Simulation summary

zinc nickel platinum oxide (ZnNiPtO4) in Imma / r²SCAN+U / C_v(50 K) 17.5 J/(mol K) / C_v(100 K) 49.7 J/(mol K) / C_v(200 K) 101.5 J/(mol K) / C_v(298 K) 130.9 J/(mol K) / C_v(600 K) 161.7 J/(mol K) / C_v(1000 K) 169.4 J/(mol K)
ordered Ba0.5Ca0.5Fe2O4 in P-31m / r²SCAN+U / C_v(50 K) 27.3 J/(mol K) / C_v(100 K) 65.8 J/(mol K) / C_v(200 K) 112.0 J/(mol K) / C_v(298 K) 136.5 J/(mol K) / C_v(600 K) 162.4 J/(mol K) / C_v(1000 K) 170.1 J/(mol K)
C3H5KN2O5 in Pnnm / r²SCAN+rVV10 / C_v(50 K) 48 J/(mol K) / C_v(100 K) 98 J/(mol K) / C_v(200 K) 155 J/(mol K) / C_v(298 K) 197 J/(mol K) / C_v(600 K) 277 J/(mol K) / C_v(1000 K) 326 J/(mol K)
Ca2YW2O12As in I4_1/a / r2SCAN / C_v(50 K) 52 J/(mol K) / C_v(100 K) 144 J/(mol K) / C_v(200 K) 265 J/(mol K) / C_v(298 K) 331 J/(mol K) / C_v(600 K) 409 J/(mol K) / C_v(1000 K) 434 J/(mol K)
CdAl4As4Se in R3m / r2SCAN / C_v(50 K) 63 J/(mol K) / C_v(100 K) 129 J/(mol K) / C_v(200 K) 199 J/(mol K) / C_v(298 K) 224 J/(mol K) / C_v(600 K) 242 J/(mol K) / C_v(1000 K) 247 J/(mol K)
ordered CaHf0.5Zr0.5N2 in P2/m / r2SCAN / C_v(50 K) 9.2 J/(mol K) / C_v(100 K) 30.4 J/(mol K) / C_v(200 K) 62.8 J/(mol K) / C_v(298 K) 78.8 J/(mol K) / C_v(600 K) 93.6 J/(mol K) / C_v(1000 K) 97.6 J/(mol K)
calcium gold arsenide (CaAuAs) in P6_3/mmc / r2SCAN / C_v(50 K) 34.2 J/(mol K) / C_v(100 K) 57.0 J/(mol K) / C_v(200 K) 69.3 J/(mol K) / C_v(298 K) 72.3 J/(mol K) / C_v(600 K) 74.1 J/(mol K) / C_v(1000 K) 74.7 J/(mol K)
LiFePO4 in Pnma / r²SCAN+U / C_v(50 K) 12.6 J/(mol K) / C_v(100 K) 46.9 J/(mol K) / C_v(200 K) 93.1 J/(mol K) / C_v(298 K) 119.7 J/(mol K) / C_v(600 K) 154.0 J/(mol K) / C_v(1000 K) 165.9 J/(mol K)
strontium indium aluminum oxide (Sr2InAlO5) in Cmc2_1 / r2SCAN / C_v(50 K) 30.6 J/(mol K) / C_v(100 K) 78.3 J/(mol K) / C_v(200 K) 145.8 J/(mol K) / C_v(298 K) 178.2 J/(mol K) / C_v(600 K) 210.6 J/(mol K) / C_v(1000 K) 219.6 J/(mol K)
yttrium copper zirconium sulfide (YCuZrS4) in Imma / r2SCAN / C_v(50 K) 40.6 J/(mol K) / C_v(100 K) 95.2 J/(mol K) / C_v(200 K) 144.9 J/(mol K) / C_v(298 K) 159.6 J/(mol K) / C_v(600 K) 170.8 J/(mol K) / C_v(1000 K) 172.9 J/(mol K)
FeOSe in P2_1/c / r2SCAN / C_v(50 K) 16.2 J/(mol K) / C_v(100 K) 39.6 J/(mol K) / C_v(200 K) 60.9 J/(mol K) / C_v(298 K) 67.8 J/(mol K) / C_v(600 K) 72.9 J/(mol K) / C_v(1000 K) 74.1 J/(mol K)
AuInCr4S8 in F-43m / r2SCAN / C_v(50 K) 62 J/(mol K) / C_v(100 K) 155 J/(mol K) / C_v(200 K) 269 J/(mol K) / C_v(298 K) 309 J/(mol K) / C_v(600 K) 339 J/(mol K) / C_v(1000 K) 346 J/(mol K)